Calculated properties

When BaCoAgP (P4/nmm, no. 129) is calculated with r2SCAN, the magnetic moment is 0.00 μB/atom.
When MgTiIr$_2$ (Fm$\bar{3}$m, no. 225) (at 300 K) is calculated with r2SCAN, the frequency below which heat is carried in 100 nm grains (50%) is 96 cm-1 and the frequency below which heat is carried in 100 nm grains (90%) is 145 cm-1.
When Y$_5$PdIn$_2$ (Pbam, no. 55) is calculated with r2SCAN, the mean Bader basin volume (Y) is 19.4 Å³, the mean Bader basin volume (Pd) is 38.2 Å³ and the mean Bader basin volume (In) is 42.3 Å³.
We ran r2SCAN shifted to the HSE06 gap on Cs$_2$RbHg$_3$F$_{12}$ (C2, no. 5) and found that its calculated onset above band gap is 0.06 eV, its onset of direct absorption at 10 per μm is 1.34 eV and its efficiency of an ideal solar cell 0.5 μm thick by direct absorption is 31.1 %.